formula, space group, method, Mn-site Vzz [×10²¹ V/m²], asymmetry parameter η of the Mn EFG tensor, Mn quadrupolar coupling constant CQ (absolute value) [MHz], highest ν_NQR(Mn) [MHz], P-site Vzz [×10²¹ V/m²], asymmetry parameter η of the P EFG tensor
cubic Mn4P6ON12, I-43m, r²SCAN, -5.17, 0.06, 41.2, 12.4, -1.01, 0.01